Cu3AuPd2 [P4/mmm] was studied in EAM (force field), where its C11 equals 121.8 GPa, its C12 equals 145.0 GPa, its C13 equals 130.2 GPa, its C33 equals 165.1 GPa and its C44 equals 69.07 GPa.

Within PBEsol, Mn5Ir [P4/mmm] (remark: doubtful) is found to have a DOS within ~0.2 eV of E_F of 1.236 states/eV per atom, a spin polarization around the Fermi energy of -11.60 %, a maximum local spin moment of 2.598 μ_B, a spin-orbit-induced magnetic anisotropy energy (positive for an easy axis) of -0.344 meV/atom, a magnetocrystalline anisotropy energy density (positive for an easy axis) of -4.692 MJ/m³ and a m_L (most magnetic element) of 0.008 μ_B.